1T'-tantalum ditelluride (C2/m, #12) / rev-vdW-DF2 / density 9.15 g/cm³ / energy above competing phases -41 meV/atom / states at Fermi level 0.36 per eV per atom; vs expt.: density 9.16 g/cm³ (monoclinic)
CaTi2S4 (P-1, #2) / r2SCAN / electrons per atom (filled shells, Ti 3d) 2.7 / band centre from the Fermi level (filled shells, Ti 3d) -3.05 eV / electrons per atom (filled shells, S 3p) 4.9 / band centre from the Fermi level (filled shells, S 3p) -3.98 eV
CuAg3In (P-1, #2) / r2SCAN / mean Bader charge (Cu) 0.00 e / mean Bader charge (Ag) -0.13 e / mean Bader charge (In) 0.38 e
TiN(100) on top of Bi2Te2S(0001) / r2SCAN+rVV10 (remark: this method failed a lab check: work of separation) / work of separation 0.564 J/m²
Ga2Al2P3N (R3m, #160) / PBEsol / volume 18 Å³ per atom
Li5Ce3S8 (R-3m, #166) / r2SCAN / states at the Fermi level 0.80 per eV per atom
SrSn2O5 (Pbam, #55) / r2SCAN / volume 14 Å³ per atom
V (Im-3m) / r2SCAN / resistivity rise at 300 K 0.37 % per K / resistivity at 77 K 4.1 μΩ cm / resistivity of 8nm wire along best of three axes at 300 K 32 μΩ cm / current weighted mean free path at 300 K 1.5 nm / Drude lifetime at 300 K 2.6 fs / electronic thermal conductivity by Wiedemann Franz at 300 K 26 W/(m K)
thiospinel MnSc2S4, T = 300 K / r2SCAN / frequency below which heat is carried (50%) 49 cm-1 / frequency below which heat is carried (90%) 149 cm-1
AlInN2(100) [wurtzite (11-20)] on top of BaSrTi2O6(110) [perovskite (100)] / r2SCAN+rVV10 / work of separation 2.82 J/m² / shortest distance across 1.99 Å / interface dipole -0.60 eV
Rb2CaH4 (I4/mmm, #139) / r2SCAN / isochoric specific heat at 298 K 0.563 J/(g K)
mercuric sulfide (Fddd, #70) / r2SCAN+rVV10 shifted to the HSE06 gap / refractive index at long wavelengths 2.35 / electronic permittivity 5.51 / refractive index at 589 nm 2.49 / birefringence at long wavelengths 0.275 / birefringence at 589 nm 0.538 / onset of direct absorption at 1 per μm 1.28 eV; vs expt.: HgS (cinnabar, P3121): refractive index 2.854 (at 589 nm), size of the birefringence 0.347 (at 589 nm, mean value, natural mineral); HgS (β, cubic, F-43m): electronic permittivity 11.3